Crystal	Space group	Case	Functional	Remark	Result
Ba3InN	Pm-3m	ISPIN = 1	r2SCAN	-	density 5.17 g/cm³; cohesive energy 3.15 eV/atom; states at Fermi level 1.311 per eV per atom
Zr3OsCu	Cmcm	-	r2SCAN	-	plasma frequency 3.19 eV; rms Fermi velocity 2.99 ×10⁵ m/s; resistivity times mean free path 15.5 ×10⁻¹⁶ Ω m²; lowest plasma frequency 2.60 eV; highest plasma frequency 3.86 eV; resistivity times mean free path along best axis 10.9 ×10⁻¹⁶ Ω m²
Cs3AgCd2Br8	P-3m1	-	r2SCAN+rVV10 shifted to the HSE06 gap	-	onset of direct absorption at 1 per μm 3.80 eV; calculated onset above band gap 0.53 eV; onset of direct absorption at 10 per μm 4.47 eV; direct absorption at 589 nm 0.00 per μm; efficiency of an ideal solar cell 0.5 μm thick by direct absorption 0.7 %
YV2Fe5Co5	Imm2	-	r2SCAN	-	states at the Fermi level per eV per atom of its element (Y 4d) 0.51; states at the Fermi level per eV per atom of its element (V 3d) 1.21; states at the Fermi level per eV per atom of its element (Fe 3d) 0.47; states at the Fermi level per eV per atom of its element (Co 3d) 0.90
Y2Ti2O5S2	I4/mmm	-	HSE06 + SOC	-	undoped conductivity over relaxation time (900 K) 6.3e-05 ×10¹⁸ per Ω m s
Mg3Ni2AuIn3	P-62m	-	r2SCAN	-	mean Bader charge (Mg) 1.57 e; mean Bader charge (Ni) -0.88 e; mean Bader charge (Au) -2.11 e; mean Bader charge (In) -0.28 e
cubic ZnTe	-	(N_Te + N_Te) complex	r2SCAN	the host may rearrange around N_Te–N_Te(+2)	metastable transition level above valence band (+2/+1) 1.14 eV
Al2S3	C2/m	-	HSE06+D3(BJ)	-	lowest optical phonon at the zone centre (negative if imaginary) 60.88 cm⁻¹
a-La2O3	-	Na_i defect	HSE06	this method failed its lab check; a learned potential made the glass; the carrier often lies away from the defect	standard deviation over sites of the transition level above valence band (+1/0) 0.13 eV
AuAl	P213	-	r2SCAN	-	magnetic moment 0.00 μB per atom
Sm2SiO4Te	Pbcm	-	r2SCAN	-	highest phonon frequency 970 cm-1; highest longitudinal phonon frequency at gamma 963 cm-1; mean phonon frequency 351 cm-1; Debye temperature of the mean phonon frequency 674 K; widest phonon gap 235 cm-1; zero point energy 65.3 meV/atom
Fe11Co2Pt2Ni	Pmm2	-	r2SCAN	-	density of states within about 0.4 eV of the Fermi level 0.627 states/eV per atom; spin polarisation near the Fermi level -57.02 %; largest spin moment on one atom 3.148 μB